Calculated properties

DFT (r2SCAN) run on Hf2WRu5B2 (P4/mbm) finished: hyperbolic window width = 0.00 eV, ⟨ε_2^inter⟩ (800–2500 nm) = 13
DFT (r2SCAN) run on Li5Tl2 (R-3m) finished: hyperbolic window width = 0.00 eV, ⟨ε_2^inter⟩ (800–2500 nm) = 25
DFT (r2SCAN) run on Mg₂GaSn₃ (P4/mmm) finished: hyperbolic window width = 0.00 eV, ⟨ε_2^inter⟩ (800–2500 nm) = 50
r²SCAN+rVV10 run on AgPoBr4 (Cccm) finished: hyperbolic window width = 1.92 eV, ⟨ε_2^inter⟩ (800–2500 nm) = 3.0
DFT (r2SCAN) run on Ta2BS (P63/mmc) finished: hyperbolic window width = 0.00 eV, ⟨ε_2^inter⟩ (800–2500 nm) = 29
r²SCAN+rVV10 run on Ca₂AuTe (Cmcm) finished: hyperbolic window width = 0.71 eV, ⟨ε_2^inter⟩ (800–2500 nm) = 2.1
DFT (r2SCAN) run on Sr₂Pd₄AlGe₃ (P-4m2) finished: hyperbolic window width = 0.00 eV, ⟨ε_2^inter⟩ (800–2500 nm) = 37
DFT (r2SCAN) run on Mg₅AgAu₂ (Pbam) finished: hyperbolic window width = 0.00 eV, ⟨ε_2^inter⟩ (800–2500 nm) = 56
DFT (r2SCAN) run on Sr₃Pd₇Cu₂ (R-3m) finished: hyperbolic window width = 0.00 eV, ⟨ε_2^inter⟩ (800–2500 nm) = 29
DFT (r2SCAN) run on Ca5Ag4Sn (P4/mmm) finished: hyperbolic window width = 0.00 eV, ⟨ε_2^inter⟩ (800–2500 nm) = 18
DFT (r2SCAN) run on Hf₂ZrIn (P4/mmm) finished: hyperbolic window width = 0.00 eV, ⟨ε_2^inter⟩ (800–2500 nm) = 49
DFT (r2SCAN) run on Mg₁₄ZrCu (Amm2) finished: hyperbolic window width = 0.00 eV, ⟨ε_2^inter⟩ (800–2500 nm) = 76